DFT results

With r2SCAN meta-GGA, we obtain for Zr4ZnAlC2 (P-6m2, #187) an average volume of zirconium atoms by Bader partitioning of 14.5 Å3, an average volume of zinc atoms by Bader partitioning of 24.8 Å3, an average volume of aluminum atoms by Bader partitioning of 26.0 Å3 and an average volume of carbon atoms by Bader partitioning of 14.5 Å3.
Calculations on Zr2Fe (C2/m) with r2SCAN meta-GGA yield an average volume of zirconium atoms by Bader partitioning of 18.6 Å3 and an average volume of iron atoms by Bader partitioning of 20.5 Å3.